DFT results

| compound | space group | functional | result |
|---|---|---|---|
| SnTi₂PbO₆ | Amm2, orthorhombic | r²SCAN | atomic volume 13.4 Å³ per atom |
| Au2InAl2 | P63/mmc | r²SCAN | D(EF) 0.35 per eV per atom |